Simulation summary

| compound | symmetry | method | result |
|---|---|---|---|
| Cu₂InBTe₄ | I4̄ | HSE06 with spin-orbit coupling where it matters, at 300 K | hole density-of-states effective mass (HSE06) 0.38 m_0 |
| zinc-blende cuprous iodide | - | HSE06 | hole density-of-states effective mass (HSE06) 0.99 m_0; N$_{v}$*K* for holes (HSE06) 2.0; smallest principal hole effective mass (HSE06) 0.62 m_0; largest principal hole effective mass (HSE06) 0.62 m_0; minimum vertical separation between the two highest valence bands near the VBM (HSE06) 0.00 eV; assured hole Fermi surface complexity factor (HSE06) 2.0 |